First-principles data

Formula & Symmetry & Theory & Result \\
\hline
triclinic AgBi$_3$S$_6$ & P$\bar{1}$ & PET-OMAD-S (machine-learned potential) & conventional cell volume 241.0 Å³; number of atoms in the cell 10 \\
tetragonal CaZrCo$_2$ & P4/mmm & DFT (LDA) & conventional cell volume (4 atoms) 64.80 Å³ \\
tetragonal Na$_5$InF$_8$ & I$\bar{4}$ & DFT-HSE06 & conventional cell volume (Z = 2) 331.4 Å³ \\
orthorhombic KHf$_2$Te$_6$ & Amm2 & r2SCAN+rVV10 & conventional cell volume (Z = 2) 558.2 Å³; volume per atom 31.01 Å³ \\
orthorhombic K$_2$FCl & Pma2 & DFT-PBE & conventional cell volume (Z = 2) 225.5 Å³ \\
trigonal GaAl$_2$P$_3$ & P3m1 & DFT (LDA) & conventional cell volume (6 atoms) 119.5 Å³ \\
monoclinic Rb$_2$CoBr$_4$ & P2$_1$/m & r2SCAN+U & conventional cell volume 504.3 Å³; number of atoms in the cell 14 \\
hexagonal ZrMoS$_2$Te$_2$ & P$\bar{6}$m2 & rev-vdW-DF2 & conventional cell volume 140.5 Å³; number of formula units Z 1; volume per atom 23.42 Å³ \\
orthorhombic Au$_3$TaSe$_2$Te$_2$ & Cmm2 & DFT-PBEsol & conventional cell volume 454.2 Å³; number of atoms in the cell 16 \\
trigonal ordered Ge$_{0.25}$Si$_{0.75}$O$_2$ & P312 & rigid-ion Morse (force field) & conventional cell volume 422.7 Å³; number of atoms in the cell 24; volume per atom 17.61 Å³ \\
CdZn2O3 & I-4m2 & MACE-MPA-0 (machine-learned potential) & conventional cell volume 165.5 Å³; number of atoms in the cell 12 \\
cubic spinel zinc indate & - & r2SCAN+rVV10 & conventional cell volume (Z = 8) 704.5 Å³ \\
BaRhPt2Ga4 & R-3m & DFT-r2SCAN & conventional cell volume (hexagonal axes, 24 atoms) 460.6 Å³ \\
trigonal CBi$_2$ & P$\bar{3}$ & r2SCAN+rVV10 & conventional cell volume (Z = 26) 2124 Å³ \\
hexagonal Ni$_7$P$_4$ & P$\bar{6}$m2 & DFT-r2SCAN & conventional cell volume 124.7 Å³; number of atoms in the cell 11 \\
BaIrSn2 & Cmcm & rev-vdW-DF2 & conventional cell volume (16 atoms) 422.6 Å³ \\
Hf2PdCu2 & P4/mbm & SevenNet-0 (machine-learned potential) & conventional cell volume (10 atoms) 165.3 Å³ \\
trigonal Bi$_6$GeTe$_9$I$_2$ & P$\bar{3}$m1 & r2SCAN+rVV10 & conventional cell volume (18 atoms) 635.8 Å³ \\
rhombohedral Na$_2$Nb$_4$O$_{11}$ & R$\bar{3}$c & DFT-r2SCAN & conventional cell volume (hexagonal axes, 102 atoms) 1230 Å³; volume per atom 12.06 Å³ \\
Ga5Al3Sb8 & R3m & DFT-HSE06 & conventional cell volume (hexagonal axes) 1396 Å³; number of formula units Z 3 \\
monoclinic lithium aluminium sulfate (LiAl(SO$_4$)$_2$) & C2/m & DFT-HSE06 & conventional cell volume (24 atoms) 277.7 Å³ \\
cubic Mg$_3$Sb$_2$P$_4$ & P$\bar{4}$3m & DFT-r2SCAN & conventional cell volume (Z = 1) 230.0 Å³ \\
cubic AgCu & Pm$\bar{3}$m & EAM (force field) & conventional cell volume (Z = 1) 29.58 Å³ \\
trigonal MgCd$_5$S$_5$Se & P3m1 & DFT (LDA) & conventional cell volume (12 atoms) 291.9 Å³ \\